crystal & symmetry & system & functional & remark & result \\
\hline
Mg$_2$BN$_2$Br & #15 & n-type carriers & HSE06 + spin-orbit coupling & - & Seebeck coefficient at 300 K (doping 1e+18 per cm³) -357 μV/K; Seebeck coefficient at 300 K (doping 1e+19 per cm³) -171 μV/K; Seebeck coefficient at 300 K (doping 1e+20 per cm³) -49 μV/K \\
Pb$_2$TiO$_4$ & #62 & holes & r2SCAN + spin-orbit coupling & - & Seebeck coefficient at 300 K (doping 1e+18 per cm³) 623 μV/K; Seebeck coefficient at 300 K (doping 1e+19 per cm³) 425 μV/K; Seebeck coefficient at 300 K (doping 1e+20 per cm³) 231 μV/K; Seebeck coefficient at 300 K (doping 1e+21 per cm³) 74 μV/K \\
CaSeO4 & Cmce & holes & r2SCAN + spin-orbit coupling & - & Seebeck coefficient at 300 K (doping 1e+18 per cm³) 699 μV/K; Seebeck coefficient at 300 K (doping 1e+19 per cm³) 501 μV/K; Seebeck coefficient at 300 K (doping 1e+20 per cm³) 308 μV/K; Seebeck coefficient at 300 K (doping 1e+21 per cm³) 139 μV/K \\
ScCl3 & R-3 & holes & HSE06 + spin-orbit coupling & - & Seebeck coefficient at 300 K (doping 1e+18 per cm³) 616 μV/K; Seebeck coefficient at 300 K (doping 1e+19 per cm³) 418 μV/K; Seebeck coefficient at 300 K (doping 1e+20 per cm³) 224 μV/K; Seebeck coefficient at 300 K (doping 1e+21 per cm³) 70 μV/K \\
Ba$_4$TeSe$_3$ & #47 & holes & r2SCAN + spin-orbit coupling & - & Seebeck coefficient at 300 K (doping 1e+18 per cm³) 493 μV/K; Seebeck coefficient at 300 K (doping 1e+19 per cm³) 304 μV/K; Seebeck coefficient at 300 K (doping 1e+20 per cm³) 154 μV/K; Seebeck coefficient at 300 K (doping 1e+21 per cm³) 57 μV/K \\
Ag$_2$SnF$_6$ & #136 & n-type carriers & r2SCAN + spin-orbit coupling & - & Seebeck coefficient at 300 K (doping 1e+18 per cm³) -406 μV/K; Seebeck coefficient at 300 K (doping 1e+19 per cm³) -215 μV/K; Seebeck coefficient at 300 K (doping 1e+20 per cm³) -69 μV/K \\
SnP3 & R-3m & holes & r2SCAN + spin-orbit coupling & The undoped crystal's own electrons and holes change the coefficient by 10 μV/K or more up to 10²¹ per cm³ at 300 K, up to 10²¹ at 600 K and up to 10²¹ at 900 K, and the second set's often at heavier doping and lower temperature too. Those values hang on the overlap, and on giving electrons and holes the same relaxation time. r2SCAN can close a real gap. HSE06 gives these bands no gap & Seebeck coefficient at 300 K (doping 1e+18 per cm³) 3 μV/K; Seebeck coefficient at 300 K (doping 1e+19 per cm³) 3 μV/K; Seebeck coefficient at 300 K (doping 1e+20 per cm³) 3 μV/K; Seebeck coefficient at 300 K (doping 1e+21 per cm³) 2 μV/K \\
KNaMoO$_2$F$_4$ & #129 & holes & HSE06 + spin-orbit coupling & The holes are so heavy that they may hop rather than move in bands, which the calculation assumes & Seebeck coefficient at 300 K (doping 1e+18 per cm³) 766 μV/K; Seebeck coefficient at 300 K (doping 1e+19 per cm³) 568 μV/K; Seebeck coefficient at 300 K (doping 1e+20 per cm³) 370 μV/K; Seebeck coefficient at 300 K (doping 1e+21 per cm³) 176 μV/K \\